{"compound": "LaCoAs2", "space_group": "Cmmm", "method": "DFT (r2SCAN)", "density of states at the Fermi energy [per eV per atom]": 0.45}
{"compound": "LaNi5Ge2", "space_group": "Immm", "method": "DFT (r2SCAN)", "rigidity modulus [GPa]": 51.0, "Young's modulus E [GPa]": 137, "Poisson's ratio (μ)": 0.34, "D_calc [g/cm^3]": 8.25, "incompressibility K [GPa]": 142, "Ranganathan–Ostoja-Starzewski anisotropy index": 0.94}
{"compound": "Sr3ZnCoO6", "space_group": "C2/c", "system": "T = 600 K", "method": "r2SCAN+U", "phononic part of the thermal conductivity for heat flow along the crystallographic a axis [W/mK]": 2.4, "κ_lat (b axis) [W/mK]": 1.9, "lattice thermal conductivity along the c axis [W/mK]": 2.1}
{"compound": "HgMnTe2", "space_group": "P3m1", "system": "in the HgZnTe2 lattice", "method": "hybrid DFT (HSE06)", "maximum atom-resolved spin moment [μB]": 4.471}
{"compound": "NdSBr", "space_group": "P21/c", "method": "r2SCAN+rVV10", "bulk-to-shear modulus ratio": 2.08, "longitudinal sound velocity [km s⁻¹]": 3.82, "transverse acoustic velocity [km s⁻¹]": 2.07, "average sound velocity [km s⁻¹]": 2.31, "θD [K]": 226, "minimum phonon thermal conductivity [W/mK]": 0.48}
{"compound": "KLa2NbO6", "space_group": "C2/m", "method": "DFT (r2SCAN)", "calculated E_gap [eV]": 4.2}
{"compound": "TaAu", "space_group": "P4/mmm", "system": "in the TaPt lattice", "method": "HSE12", "density of electronic states g(E) within roughly 0.2 eV on either side of the Fermi level [states/eV per atom]": 0.457, "average Fermi velocity [10⁵ m/s]": 8.654}
{"compound": "Li3Ce3TiS8", "space_group": "R-3m", "method": "DFT (r2SCAN)", "magnetisation μ0M [T]": 0.10, "P(EF) [%]": 98}
{"compound": "ordered Hf0.5Ti0.5Ru", "space_group": "P4/mmm", "method": "DFT (r2SCAN)", "worst-axis resistivity scaling figure of merit ρ0 × λ [×10⁻¹⁶ Ω m²]": 20.5}
{"compound": "Y2RhIr", "space_group": "Fm-3m", "method": "DFT (r2SCAN)", "plasma frequency ωp [eV]": 3.96, "Fermi velocity vF (rms) [×10⁵ m/s]": 5.67, "ρ0λ product [×10⁻¹⁶ Ω m²]": 19.4}
{"compound": "Ta4GaZnC2", "space_group": "P-6m2", "method": "DFT (r2SCAN)", "density of electronic states g(E) within roughly 0.2 eV on either side of the Fermi level [states/eV per atom]": 0.341}
{"compound": "La2AlGe3", "space_group": "Pmm2", "method": "DFT (r2SCAN)", "hyperbolic spectral bandwidth Δ(ħω) [eV]": 0.00, "interband ε2 averaged over 800–2500 nm": 50}
{"compound": "junction between Al0.25Ga0.75As0.5Sb0.5 and Al0.8125Ga0.1875As0.5625Sb0.4375 grown on InP(001)", "method": "HSE06 + SOC", "conduction band discontinuity ΔEc (positive if higher in Al0.8125Ga0.1875As0.5625Sb0.4375) [eV]": 0.179, "valence band discontinuity ΔEv (positive if higher in Al0.25Ga0.75As0.5Sb0.5) [eV]": 0.310, "calculated bandgap of Al0.25Ga0.75As0.5Sb0.5 [eV]": 1.06, "calculated bandgap of Al0.8125Ga0.1875As0.5625Sb0.4375 [eV]": 1.55}
{"compound": "I41/a BaWO4(001) on F-43m GaAs(100)", "method": "r2SCAN+rVV10", "work of separation [J/m2]": 0.764, "minimum interfacial distance [Å]": 2.12, "interface dipole [eV]": -1.40}
{"compound": "BaMn2Sb2", "space_group": "I4/mmm", "method": "r2SCAN+rVV10", "barium electric field gradient (Vzz) [×10²¹ V/m²]": -1.41, "EFG asymmetry (Ba)": 0.00, "unsigned quadrupole coupling constant (QCC) of Ba [MHz]": 8.03, "Ba NQR frequency ν_NQR (highest line) [MHz]": 4.01, "manganese electric field gradient (Vzz) [×10²¹ V/m²]": 1.57, "EFG asymmetry (Mn)": 0.00}
{"compound": "Tl2MnSiS4", "space_group": "C2/c", "method": "r2SCAN+rVV10", "E_above_hull [meV atom⁻¹]": 25, "cohesive energy Ec [eV atom⁻¹]": 3.93, "D_calc [g/cm^3]": 5.14, "formation enthalpy with spin-orbit coupling [eV atom⁻¹]": -0.730}
{"compound": "Ta2Sb2S7", "space_group": "Imm2", "system": "T = 600 K", "method": "r2SCAN+rVV10", "phononic part of the thermal conductivity for heat flow along the crystallographic a axis [W/mK]": 2.9, "κ_lat (b axis) [W/mK]": 1.0, "lattice thermal conductivity along the c axis [W/mK]": 0.45}
{"compound": "Zr5Mn", "space_group": "Cmmm", "method": "DFT (r2SCAN)", "mean atomic volume [A^3/atom]": 21}
{"compound": "Ag4Bi2O5", "space_group": "Pnna", "system": "hole-type charge carriers", "method": "r2SCAN + SOC", "thermoelectric power at 900 K and a carrier density of 1e+18 cm⁻³ [μV K⁻¹]": 801, "thermoelectric power at 900 K and a carrier density of 1e+19 cm⁻³ [μV K⁻¹]": 602, "thermoelectric power at 900 K and a carrier density of 1e+20 cm⁻³ [μV K⁻¹]": 404, "thermoelectric power at 900 K and a carrier density of 1e+21 cm⁻³ [μV K⁻¹]": 207}
{"compound": "Ag2HgI4", "space_group": "I-4", "system": "(110) surface, ending in half a plane of AgI2 over I, from the bulk band edges", "method": "hybrid DFT (HSE06)", "E_vac − E_CBM [eV]": 4.7}
{"compound": "C3H16N6O2S3", "space_group": "C2/c", "method": "r2SCAN+rVV10 shifted to the HSE06 gap", "direct absorption edge (α = 1 μm⁻¹) [eV]": 4.91, "calculated onset–gap separation (E_onset − E_gap) [eV]": 0.06, "direct absorption edge (α = 10 μm⁻¹) [eV]": 4.95, "coefficient of direct absorption for 589 nm light [per μm]": 0.00, "limiting efficiency of a 0.5-micrometre-thick solar cell based on the direct absorption spectrum [%]": 0.0}
{"compound": "quadruple perovskite SrCu3Ti4O12", "method": "r2SCAN+U", "E_above_hull [meV atom⁻¹]": 10, "D_calc [g/cm^3]": 5.34}
{"compound": "Cu10Zn8InSn", "space_group": "I4/mmm", "method": "TM", "remark": "doubtful: it includes the strain energy of another functional's geometry", "formation energy [eV atom⁻¹]": -0.1}
{"compound": "GaP", "system": "Sn diffusing interstitially, zinc-blende, charge state +2", "method": "RPA+ on r2SCAN's orbitals", "barrier to long-range migration in 3D [eV]": 1.24}